Calculations on CaLaCrTiO6 (space group Cm) with HSE06, on the structure from r2SCAN yield a high-frequency relative permittivity of 4.98.

With HSE06, we obtain for Ca3Zr2SnN6 (space group C2/m) a high-frequency relative permittivity of 7.10, a refr. index of 2.66, a Δn of 0.304, a sub-gap reflectivity R of 0.206 and an electronic contribution to the polarizability of 25.5 Å³ per formula unit.